Simulation summary

Calculations on Cr4RuRh [F-43m] with DFT-r2SCAN yield a number of electrons in occupied 3d states per Cr atom of 5.1, an occupied Cr 3d band center relative to the Fermi level of -2.42 eV, a number of electrons in occupied 4d states per Ru atom of 7.2, an occupied Ru 4d band center relative to the Fermi level of -2.80 eV, a number of electrons in occupied 4d states per Rh atom of 8.2 and an occupied Rh 4d band center relative to the Fermi level of -3.17 eV. Calculations on Lu2CoB6 [Pbam] with DFT-r2SCAN yield a number of electrons in occupied 5d states per Lu atom of 2.2, an occupied Lu 5d band center relative to the Fermi level of -4.30 eV, a number of electrons in occupied 4f states per Lu atom of 14, an occupied Lu 4f band center relative to the Fermi level of -4.13 eV, a number of electrons in occupied 3d states per Co atom of 7.7 and an occupied Co 3d band center relative to the Fermi level of -2.53 eV. Calculations on tetragonal MnMoV4 [P4/mmm] with DFT-r2SCAN yield a number of electrons in occupied 3d states per V atom of 3.9, an occupied V 3d band center relative to the Fermi level of -1.49 eV, a number of electrons in occupied 4d states per Mo atom of 5.5, an occupied Mo 4d band center relative to the Fermi level of -2.20 eV, a number of electrons in occupied 3d states per Mn atom of 5.9 and an occupied Mn 3d band center relative to the Fermi level of -2.09 eV. With r2SCAN+rVV10, we obtain for rhombohedral Tl8TeI3Cl3 [R-3m] a number of electrons in occupied 6s states per Tl atom of 1.9, a barycentre of the filled part of the Tl 6s band referenced to the valence band edge E_v of -4.40 eV, a number of electrons in occupied 6p states per Tl atom of 0.9, a number of electrons in occupied 5s states per Te atom of 1.7, a barycentre of the filled part of the Te 5s band referenced to the valence band edge E_v of -9.90 eV and a number of electrons in occupied 5p states per Te atom of 4.4. With DFT-r2SCAN, we obtain for cubic InPtTa6 [Pm-3] a number of electrons in occupied 5d states per Ta atom of 4.0, an occupied Ta 5d band center relative to the Fermi level of -2.30 eV, a number of electrons in occupied 5d states per Pt atom of 8.7, an occupied Pt 5d band center relative to the Fermi level of -4.52 eV, a number of electrons in occupied 5s states per In atom of 1.0 and an occupied In 5s band center relative to the Fermi level of -7.24 eV. Calculations on Cs5IF4 [C2/m] with r2SCAN+rVV10 yield a number of electrons in occupied 5p states per Cs atom of 5.9, a barycentre of the filled part of the Cs 5p band referenced to the valence band edge E_v of -7.33 eV, a number of electrons in occupied 5p states per I atom of 5.7, a barycentre of the filled part of the I 5p band referenced to the valence band edge E_v of -0.91 eV, a number of electrons in occupied 2p states per F atom of 5.8 and a barycentre of the filled part of the F 2p band referenced to the valence band edge E_v of -2.28 eV. Calculations on monoclinic C19H15NOS2 [P21] with r2SCAN+rVV10 yield a number of electrons in occupied 2p states per N atom of 3.5, a barycentre of the filled part of the N 2p band referenced to the valence band edge E_v of -5.89 eV, a number of electrons in occupied 3p states per S atom of 3.9 and a barycentre of the filled part of the S 3p band referenced to the valence band edge E_v of -2.68 eV. With r2SCAN+rVV10, we obtain for 2H-MoSe2 [P63/mmc] a number of electrons in occupied 4d states per Mo atom of 5.2, a barycentre of the filled part of the Mo 4d band referenced to the valence band edge E_v of -3.00 eV, a number of electrons in occupied 4p states per Se atom of 4.2 and a barycentre of the filled part of the Se 4p band referenced to the valence band edge E_v of -3.52 eV. Calculations on monoclinic RhNi2Mg2O6 [C2/m] with r2SCAN+U yield a number of electrons in occupied 3d states per Ni atom of 8.2, an occupied Ni 3d band center relative to the Fermi level of -3.25 eV, a number of electrons in occupied 4d states per Rh atom of 7.1, an occupied Rh 4d band center relative to the Fermi level of -3.05 eV, a number of electrons in occupied 2p states per O atom of 5.2 and an occupied O 2p band center relative to the Fermi level of -3.72 eV. Calculations on orthorhombic CdPbLi2F8 [Cmmm] with DFT-r2SCAN yield a number of electrons in occupied 6s states per Pb atom of 0.8, a barycentre of the filled part of the Pb 6s band referenced to the valence band edge E_v of -7.09 eV, a number of electrons in occupied 6p states per Pb atom of 0.7, a barycentre of the filled part of the Pb 6p band referenced to the valence band edge E_v of -3.79 eV, a number of electrons in occupied 4d states per Cd atom of 9.9 and a barycentre of the filled part of the Cd 4d band referenced to the valence band edge E_v of -5.03 eV. With DFT-r2SCAN, we obtain for tetragonal ordered ZnGa0.5Al4.5 [P4/mmm] a number of electrons in occupied 3p states per Al atom of 2.2 and an occupied Al 3p band center relative to the Fermi level of -4.61 eV. Calculations on rhombohedral P2TeSe6 [R3] with r2SCAN+rVV10 yield a number of electrons in occupied 3p states per P atom of 3.0, a number of electrons in occupied 5s states per Te atom of 2.0, a barycentre of the filled part of the Te 5s band referenced to the valence band edge E_v of -11.41 eV, a number of electrons in occupied 5p states per Te atom of 3.2, a number of electrons in occupied 4p states per Se atom of 4.3 and a barycentre of the filled part of the Se 4p band referenced to the valence band edge E_v of -2.42 eV. Calculations on monoclinic Nb3InTe3 [P21/m] with r2SCAN+rVV10 yield a number of electrons in occupied 5s states per In atom of 1.7, an occupied In 5s band center relative to the Fermi level of -4.19 eV, a number of electrons in occupied 5p states per In atom of 1.4, a number of electrons in occupied 4d states per Nb atom of 4.3, an occupied Nb 4d band center relative to the Fermi level of -2.13 eV and a number of electrons in occupied 5s states per Te atom of 1.7. With r2SCAN+rVV10, we obtain for triclinic C4H6Cl4N2Te [P-1] a number of electrons in occupied 2p states per C atom of 2.7, a barycentre of the filled part of the C 2p band referenced to the valence band edge E_v of -4.38 eV, a number of electrons in occupied 1s states per H atom of 0.6, a barycentre of the filled part of the H 1s band referenced to the valence band edge E_v of -4.57 eV, a number of electrons in occupied 2p states per N atom of 3.6 and a barycentre of the filled part of the N 2p band referenced to the valence band edge E_v of -2.83 eV. With DFT-r2SCAN, we obtain for orthorhombic Au2CuMn [Pmmn] a number of electrons in occupied 3d states per Mn atom of 5.5, an occupied Mn 3d band center relative to the Fermi level of -3.40 eV, a number of electrons in occupied 3d states per Cu atom of 9.8, an occupied Cu 3d band center relative to the Fermi level of -2.65 eV, a number of electrons in occupied 5d states per Au atom of 9.7 and an occupied Au 5d band center relative to the Fermi level of -5.04 eV. With r2SCAN+U, we obtain for SrWF6 [R-3] a number of electrons in occupied 5d states per W atom of 3.3, a barycentre of the filled part of the W 5d band referenced to the valence band edge E_v of -3.98 eV, a number of electrons in occupied 2p states per F atom of 5.6 and a barycentre of the filled part of the F 2p band referenced to the valence band edge E_v of -4.99 eV. With DFT-r2SCAN, we obtain for triclinic MoNd2Te4O14 [P-1] a number of electrons in occupied 5d states per Nd atom of 1.1, a barycentre of the filled part of the Nd 5d band referenced to the valence band edge E_v of -3.10 eV, a number of electrons in occupied 4d states per Mo atom of 3.4, a barycentre of the filled part of the Mo 4d band referenced to the valence band edge E_v of -4.02 eV, a number of electrons in occupied 5s states per Te atom of 1.4 and a barycentre of the filled part of the Te 5s band referenced to the valence band edge E_v of -8.08 eV. Calculations on triclinic C28H34CuN4O6 [P-1] with r2SCAN+rVV10 yield a number of electrons in occupied 2p states per N atom of 3.3, a barycentre of the filled part of the N 2p band referenced to the valence band edge E_v of -5.33 eV, a number of electrons in occupied 1s states per H atom of 0.6, a barycentre of the filled part of the H 1s band referenced to the valence band edge E_v of -5.35 eV, a number of electrons in occupied 3d states per Cu atom of 9.3 and a barycentre of the filled part of the Cu 3d band referenced to the valence band edge E_v of -2.04 eV. Calculations on MgCdSnF6 [P312] with DFT-r2SCAN yield a number of electrons in occupied 4d states per Cd atom of 9.9, a barycentre of the filled part of the Cd 4d band referenced to the valence band edge E_v of -6.84 eV, a number of electrons in occupied 5s states per Sn atom of 1.9, a barycentre of the filled part of the Sn 5s band referenced to the valence band edge E_v of -3.08 eV, a number of electrons in occupied 5p states per Sn atom of 0.6 and a barycentre of the filled part of the Sn 5p band referenced to the valence band edge E_v of -4.54 eV. Calculations on rhombohedral Al7Au3Sc [R-3c] with DFT-r2SCAN yield a number of electrons in occupied 3d states per Sc atom of 1.9, an occupied Sc 3d band center relative to the Fermi level of -1.74 eV, a number of electrons in occupied 5d states per Au atom of 9.5, an occupied Au 5d band center relative to the Fermi level of -6.24 eV, a number of electrons in occupied 3p states per Al atom of 2.3 and an occupied Al 3p band center relative to the Fermi level of -3.95 eV. Calculations on rhombohedral AlMoTi6 [R-3m] with DFT-r2SCAN yield a number of electrons in occupied 3d states per Ti atom of 2.9, an occupied Ti 3d band center relative to the Fermi level of -1.24 eV, a number of electrons in occupied 4d states per Mo atom of 5.5, an occupied Mo 4d band center relative to the Fermi level of -1.60 eV, a number of electrons in occupied 3p states per Al atom of 2.8 and an occupied Al 3p band center relative to the Fermi level of -2.25 eV. With DFT-r2SCAN, we obtain for Zn3Al24O40 [Cm] a number of electrons in occupied 3d states per Zn atom of 9.9, an occupied Zn 3d band center relative to the Fermi level of -4.16 eV, a number of electrons in occupied 3p states per Al atom of 0.7, an occupied Al 3p band center relative to the Fermi level of -4.17 eV, a number of electrons in occupied 2p states per O atom of 5.2 and an occupied O 2p band center relative to the Fermi level of -3.07 eV. Calculations on tetragonal ZnIr4Rh5 [P4/mmm] with DFT-r2SCAN yield a number of electrons in occupied 4d states per Rh atom of 8.2, an occupied Rh 4d band center relative to the Fermi level of -3.21 eV, a number of electrons in occupied 5d states per Ir atom of 7.8, an occupied Ir 5d band center relative to the Fermi level of -3.73 eV, a number of electrons in occupied 3d states per Zn atom of 10 and an occupied Zn 3d band center relative to the Fermi level of -7.26 eV. With DFT-r2SCAN, we obtain for monoclinic ordered Sc3PSe0.5S1.5 [C2/m] a number of electrons in occupied 3d states per Sc atom of 1.9, an occupied Sc 3d band center relative to the Fermi level of -3.53 eV, a number of electrons in occupied 3p states per P atom of 4.1, an occupied P 3p band center relative to the Fermi level of -3.68 eV, a number of electrons in occupied 4p states per Se atom of 4.8 and an occupied Se 4p band center relative to the Fermi level of -4.98 eV.